PET-OMat-S (machine-learned potential) gives Zn₃Ni₆V₂Ta [No. 65] a unit cell volume of 297.3 Å³ and a number of atoms in the cell of 24.
HSE06 gives InCdCaNaBr₆ [No. 146] a conventional cell volume (hexagonal axes, 30 atoms) of 978.3 Å³.
MS-B86bl predicts that Au₃Li₂Er [No. 123] (remark: not the ground state; doubtful: the cell isn't fully relaxed) has a cell volume V (6 atoms) of 105.9 Å³.
MACE-MPA-0 (machine-learned potential) gives Na2Li2HfO4 [P-1] a conventional cell volume (Z = 1) of 111.4 Å³ and a volume per atom of 12.38 Å³.
PBEsol predicts that LuAsO4 [I41/a] has a unit cell volume of 266.9 Å³ and a number of atoms in the cell of 24.
r²SCAN gives K2Cu2ThSe4 [C2/m] a unit cell volume (18 atoms) of 465.8 Å³.
r2SCAN+rVV10 gives TmTbGeCl₂ [No. 156] a unit cell volume of 128.2 Å³ and a number of atoms in the cell of 5.
PBEsol predicts that LiRb₇O₄ [No. 215] has a volume of the conventional unit cell of 281.0 Å³ and a number of formula units Z of 1.